Simulation summary

1. cesium carbonate [P2₁/c]: r2SCAN rms displacement u_rms of O along [100] at T = 298 K 0.204 Å, O rms displacement from equilibrium along b, ⟨u_b²⟩^(1/2), at 298 K 0.170 Å, u_rms of O along c at 298 K 0.242 Å